{"compound": "CaSc₂Se₃", "space_group": "#71", "method": "r²SCAN", "Im ε_inter at ħω = 0.5 eV": 5.1, "Im ε_inter at ħω = 0.75 eV": 18, "Im ε_inter at ħω = 1 eV": 6.5, "Im ε_inter at ħω = 1.25 eV": 3.1, "Im ε_inter at ħω = 1.5 eV": 2.2, "Im ε_inter at ħω = 2 eV": 1.4}
{"compound": "Th₂C", "space_group": "#227", "system": "NSP calculation", "method": "r²SCAN", "modulus of elasticity in shear [GPa]": 32.3, "Young's modulus [GPa]": 81.4}
{"compound": "Ir₂NiSn", "space_group": "#123", "method": "GGA-PBEsol", "incompressibility [GPa]": 254}
{"compound": "Mo₃S₄", "space_group": "#148", "method": "r²SCAN", "magnetization M [μB/atom]": 0.00}